Computed values

compound; space group; theory; remark; result
SmAlO3; R-3c; PBE; -; volume of the conventional unit cell (hexagonal axes, Z = 6) 320.4 Å³
Mg6ScS8; Fm-3m; r2SCAN; -; cell volume (60 atoms) 1123 Å³
Ni5SiO8; F-43m; r²SCAN+U; -; "unit-cell volume 535.9 Å³; number of atoms in the cell 56"
Y4Pb5Ge; C2/m; PBEsol; -; "volume of the conventional unit cell 546.7 Å³; number of atoms in the cell 20"
Hf2TiC3; Immm; r2SCAN; -; unit cell volume (12 atoms) 141.1 Å³
LaRu2GeAs; I4mm; vdW-DF3-opt1; -; cell volume V (Z = 2) 184.7 Å³
Ge2WSe7; C2/m; r²SCAN+rVV10; -; "unit cell volume (40 atoms) 973.6 Å³; volume per atom 24.34 Å³"
HfZrTiS6; Cm; rVV10; -; "conventional cell volume (18 atoms) 393.4 Å³; volume per atom 21.86 Å³"
Sn6As2TeS3; C2/m; r²SCAN+rVV10; -; "unit cell volume 603.1 Å³; number of formula units Z 2; volume per atom 25.13 Å³"
Ba2ZrNbO6; P4/mmm; PBEsol; -; "unit-cell volume 141.6 Å³; number of formula units Z 1"
RhSCl; P6_3mc; r2SCAN; -; "unit cell volume 122.9 Å³; number of formula units Z 2"
Heusler LiAg2In; Fm-3m; LDA; -; "unit cell volume (16 atoms) 264.5 Å³; volume per atom 16.53 Å³"
ZnCd2S3; P-3m1; LDA+U; -; "unit-cell volume (Z = 1) 106.9 Å³; volume per atom 17.82 Å³"
In32Sn8GeS31; R3; HSEsol; -; unit cell volume (hexagonal axes, Z = 3) 5635 Å³
InGaAlN3; Cm; r2SCAN; -; "cell volume V 147.6 Å³; number of formula units Z 2"
Ta4N4SeS3; I4mm; PET-OMat-S (machine-learned potential); -; "cell volume 317.8 Å³; number of formula units Z 2"
Sr3NiBi2O9; P-3m1; r2SCAN; -; unit cell volume (15 atoms) 205.9 Å³
Li2Co2NiRh3; P-6m2; PBEsol; -; "volume of the conventional unit cell 97.84 Å³; number of formula units Z 1"
Sb4S3; R-3m; rev-vdW-DF2; -; "cell volume (hexagonal axes) 1104 Å³; number of formula units Z 6"
Zr2Be2Zn; P4/mbm; r2SCAN; -; "conventional cell volume 154.4 Å³; number of formula units Z 2"
PuRuB4; Cmmm; PBEsol; not the ground state; cell volume V (Z = 4) 238.0 Å³
AuAlO2; Pna2_1; HSE06; -; volume of the conventional unit cell (Z = 4) 222.8 Å³
LaGaO3; Pm-3m; MACE-MPA-0 (machine-learned potential); -; "cell volume V (5 atoms) 59.86 Å³; volume per atom 11.97 Å³"
Sr3Ga3Ge2TaO14; P321; r²SCAN+D3(BJ); -; unit cell volume (23 atoms) 309.1 Å³